Computed values

* monoclinic CsKMnCl₄ [P2₁/m]: r2SCAN+U+rVV10 electron effective mass 0.72 mₑ
* BaCaMgSbAs [Cmc21]: r2SCAN+rVV10 and r2SCAN C44 24.2 GPa, C55 24.4 GPa, C66 35.1 GPa